First-principles data

r2SCAN+rVV10 run on IPmS [R-3m] finished: DOS effective mass m_d* of the conduction band = 3.8 mₑ, conduction-band effective DOS at room temperature = 1.9e+20 cm⁻³, spacing of the two lowest CBs = 0.65 eV, m_h* = 0.90 mₑ, m_dh* = 0.90 mₑ, effective density of states for holes at room temperature = 2.2e+19 cm⁻³
r2SCAN+rVV10 run on K3ScSe6Y2 [C2/m] finished: DOS effective mass m_d* of the conduction band = 1.5 mₑ, conduction-band effective DOS at room temperature = 4.7e+19 cm⁻³, spacing of the two lowest CBs = 0.24 eV, m_h* = 0.69 mₑ, m_dh* = 1.3 mₑ, effective density of states for holes at room temperature = 3.8e+19 cm⁻³
r²SCAN run on Cs3F9PuRb2 [P-3m1] finished: DOS effective mass m_d* of the conduction band = 19 mₑ, conduction-band effective DOS at room temperature = 2.1e+21 cm⁻³, separation between the lowest conduction band and the next one of the same spin = 0.69 eV, energy separation to the opposite-spin conduction band minimum = 0.94 eV, m_dh* = 20 mₑ, effective density of states for holes at room temperature = 2.2e+21 cm⁻³
r2SCAN+rVV10 run on KZn2Br5 [P21/m] finished: DOS effective mass m_d* of the conduction band = 0.33 mₑ, conduction-band effective DOS at room temperature = 4.8e+18 cm⁻³, spacing of the two lowest CBs = 0.84 eV, m_h* = 3.3 mₑ, m_dh* = 4.8 mₑ, effective density of states for holes at room temperature = 2.7e+20 cm⁻³
r²SCAN run on niobium dioxide fluoride [Imma] finished: DOS effective mass m_d* of the conduction band = 1.8 mₑ, conduction-band effective DOS at room temperature = 6.2e+19 cm⁻³, spacing of the two lowest CBs = 0.00 eV, m_h* = 7.3 mₑ, m_dh* = 14 mₑ, effective density of states for holes at room temperature = 1.3e+21 cm⁻³
r²SCAN run on HKO3Te [P-1] finished: DOS effective mass m_d* of the conduction band = 1.2 mₑ, conduction-band effective DOS at room temperature = 3.3e+19 cm⁻³, spacing of the two lowest CBs = 0.74 eV, m_h* = 2.9 mₑ, m_dh* = 4.0 mₑ, effective density of states for holes at room temperature = 2e+20 cm⁻³
r2SCAN+rVV10 run on CoK2S2 [Ibam] finished: DOS effective mass m_d* of the conduction band = 23 mₑ, conduction-band effective DOS at room temperature = 2.8e+21 cm⁻³, separation between the lowest conduction band and the next one of the same spin = 0.00 eV, m_h* = 3.7 mₑ, m_dh* = 9.4 mₑ, effective density of states for holes at room temperature = 7.3e+20 cm⁻³
r2SCAN+rVV10 run on C5H11GdO8 [P21/m] finished: DOS effective mass m_d* of the conduction band = 36 mₑ, conduction-band effective DOS at room temperature = 5.3e+21 cm⁻³, separation between the lowest conduction band and the next one of the same spin = 0.00 eV, energy separation to the opposite-spin conduction band minimum = 0.29 eV, m_h* = 10 mₑ, m_dh* = 8.8 mₑ
r2SCAN+rVV10 run on AcNaPo2 [R-3m] finished: DOS effective mass m_d* of the conduction band = 1.1 mₑ, conduction-band effective DOS at room temperature = 3e+19 cm⁻³, spacing of the two lowest CBs = 1.73 eV, m_h* = 0.73 mₑ, m_dh* = 1.5 mₑ, effective density of states for holes at room temperature = 4.6e+19 cm⁻³
r2SCAN+rVV10 run on C8H14N4O4S2Zn [C2/c] finished: DOS effective mass m_d* of the conduction band = 11 mₑ, conduction-band effective DOS at room temperature = 9e+20 cm⁻³, spacing of the two lowest CBs = 0.00 eV, m_h* = 6.2 mₑ, m_dh* = 7.0 mₑ, effective density of states for holes at room temperature = 4.6e+20 cm⁻³
r2SCAN+rVV10 run on Rb3S8SnY3 [R-3m] finished: DOS effective mass m_d* of the conduction band = 0.46 mₑ, conduction-band effective DOS at room temperature = 7.8e+18 cm⁻³, spacing of the two lowest CBs = 1.94 eV, m_h* = 1.0 mₑ, m_dh* = 2.1 mₑ, effective density of states for holes at room temperature = 7.9e+19 cm⁻³
r2SCAN+rVV10 run on AuNaPaTe3 [P21/m] finished: DOS effective mass m_d* of the conduction band = 0.96 mₑ, conduction-band effective DOS at room temperature = 2.4e+19 cm⁻³, separation between the lowest conduction band and the next one of the same spin = 0.01 eV, m_h* = 27 mₑ, m_dh* = 14 mₑ, effective density of states for holes at room temperature = 1.3e+21 cm⁻³